Simulation summary

At the DFT-LDA level, aluminum tantalum niobium selenide (Al2TaNbSe8) (No. 71) shows a density of states within about 0.4 eV of the Fermi level of 0.256 states/eV per atom.

At the HSE06 hybrid DFT level, Ta3C2P (No. 194) shows a density of states within about 0.4 eV of the Fermi level of 0.267 states/eV per atom.